Simulation summary

| formula | symmetry | functional | barrier to splitting gaseous H2 in r2SCAN [eV] | barrier to splitting adsorbed H2 in r2SCAN [eV] | transition-state energy for splitting H2 in r2SCAN [eV] | adsorption energy of whole H2 in r2SCAN [eV] | energy of H2's fragments side by side in r2SCAN [eV] |
|---|---|---|---|---|---|---|---|
| ScZrN₂(10-14) | R-3m, no. 166 | DFT (r2SCAN) | 0.56 | 0.66 | 0.56 | -0.10 | 0.35 |